First-principles data

r2SCAN gives rhombohedral CaScSe2 (space group R-3m) an energy above hull (E_hull) of 50 meV per atom, a cohesive energy E_c of 4.82 eV per atom, a total density of states (TDOS) at E_F of 0.48 per eV per atom, an unrenormalized Sommerfeld coefficient γ_0 of 4.52 mJ/(mol K²) and a crystal density of 4.43 g cm⁻³. PBEsol, harmonic, at constant volume gives ThSe (space group Fm-3m) a harmonic lattice specific heat at 298 K computed with the PBEsol functional of 47.8 J/(mol K). r2SCAN gives tetragonal Ta4FeCu (space group P4/mcc) an energy above hull (E_hull) of 39 meV per atom, a cohesive energy E_c of 6.73 eV per atom, a total density of states (TDOS) at E_F of 0.79 per eV per atom, an unrenormalized Sommerfeld coefficient γ_0 of 11.16 mJ/(mol K²), a crystal density of 14.74 g cm⁻³ and a formation energy E_f calculated with spin–orbit coupling (SOC) of -0.008 eV per atom. r2SCAN+U+rVV10 predicts that rhombohedral Fr3Co2Cl8 (space group R-3m) has an energy above hull (E_hull) of 45 meV per atom, a total density of states (TDOS) at E_F of 0.67 per eV per atom, an unrenormalized Sommerfeld coefficient γ_0 of 20.4 mJ/(mol K²), a crystal density of 4.18 g cm⁻³ and a formation energy E_f calculated with spin–orbit coupling (SOC) of -1.537 eV per atom. r2SCAN predicts that tetragonal ordered W0.5Mo0.5Pt2 (space group P4/mmm) has an energy above hull (E_hull) of 44 meV per atom, a cohesive energy E_c of 6.38 eV per atom, a total density of states (TDOS) at E_F of 0.63 per eV per atom, an unrenormalized Sommerfeld coefficient γ_0 of 4.44 mJ/(mol K²), a crystal density of 19.21 g cm⁻³ and a formation energy E_f calculated with spin–orbit coupling (SOC) of -0.305 eV per atom. PBEsol+DMFT gives tetragonal Fe8Si (space group I4/mmm) a Sommerfeld coefficient γ of 61.137 mJ/(mol K²). r2SCAN predicts that tetragonal Zr2CoIr2CuAl2 (space group P-4m2) has an energy above hull (E_hull) of 34 meV per atom, a cohesive energy E_c of 5.94 eV per atom, a total density of states (TDOS) at E_F of 0.47 per eV per atom, an unrenormalized Sommerfeld coefficient γ_0 of 8.88 mJ/(mol K²), a crystal density of 10.05 g cm⁻³ and a formation energy E_f calculated with spin–orbit coupling (SOC) of -0.750 eV per atom. PBEsol+DMFT predicts that tetragonal CaNiSiGe2 (space group I4mm) (lattice parameters set to CaPtSiGe2 values) has a Sommerfeld coefficient γ of 5.000 mJ/(mol K²). r2SCAN predicts that hexagonal Sc3Au2In3 (space group P-62m) has an energy above hull (E_hull) of 0.0 meV per atom, a cohesive energy E_c of 3.97 eV per atom, a total density of states (TDOS) at E_F of 0.49 per eV per atom, an unrenormalized Sommerfeld coefficient γ_0 of 9.28 mJ/(mol K²), a crystal density of 8.60 g cm⁻³ and a formation energy E_f calculated with spin–orbit coupling (SOC) of -0.729 eV per atom. r2SCAN predicts that trigonal Sc3Pt2Zn (space group P-3m1) has an energy above hull (E_hull) of 0.0 meV per atom, a cohesive energy E_c of 5.20 eV per atom, a total density of states (TDOS) at E_F of 0.57 per eV per atom, an unrenormalized Sommerfeld coefficient γ_0 of 7.98 mJ/(mol K²), a crystal density of 9.10 g cm⁻³ and a formation energy E_f calculated with spin–orbit coupling (SOC) of -1.031 eV per atom. Experiment gives Th3Al2 (P4/mbm) a density of 8.98 g/cm³ (tetragonal, powder, experimental density). r2SCAN gives tetragonal Th3Al2 (space group P4/mbm) an energy above hull (E_hull) of 54 meV per atom, a cohesive energy E_c of 5.25 eV per atom, a total density of states (TDOS) at E_F of 1.26 per eV per atom, an unrenormalized Sommerfeld coefficient γ_0 of 14.90 mJ/(mol K²), a crystal density of 9.05 g cm⁻³ and a formation energy E_f calculated with spin–orbit coupling (SOC) of -0.269 eV per atom. r2SCAN gives cubic Pd2AgBi (space group Fm-3m) an energy above hull (E_hull) of 17 meV per atom, a cohesive energy E_c of 3.53 eV per atom, a total density of states (TDOS) at E_F of 0.34 per eV per atom, an unrenormalized Sommerfeld coefficient γ_0 of 3.20 mJ/(mol K²), a crystal density of 12.1 g cm⁻³ and a formation energy E_f calculated with spin–orbit coupling (SOC) of -0.133 eV per atom. r2SCAN+rVV10 predicts that amorphous Al79La16Ti5 oxide (remark: a learned potential made the glass) has a S_vib(300 K) of 1.84 k_B per atom and a zero-point vibrational energy of 83.8 meV per atom. r2SCAN predicts that Zr9V4S (space group Cmcm) has a molar heat capacity at constant volume at 50 K of 111 J/(mol K), a molar heat capacity at constant volume at 100 K of 238 J/(mol K), a molar heat capacity at constant volume at 200 K of 314 J/(mol K), a molar heat capacity at constant volume at 298 K of 332 J/(mol K), a molar heat capacity at constant volume at 600 K of 344 J/(mol K) and a molar heat capacity at constant volume at 1000 K of 347 J/(mol K). r2SCAN predicts that orthorhombic VMnB2 (space group Amm2) has an energy above hull (E_hull) of 49 meV per atom, a cohesive energy E_c of 5.71 eV per atom, a total density of states (TDOS) at E_F of 0.31 per eV per atom, an unrenormalized Sommerfeld coefficient γ_0 of 2.96 mJ/(mol K²) and a crystal density of 6.02 g cm⁻³. r2SCAN, harmonic, at constant volume predicts that orthorhombic perovskite calcium ruthenium trioxide (CaRuO3) has a harmonic heat capacity C_V at 298 K (r2SCAN) of 99.5 J/(mol K).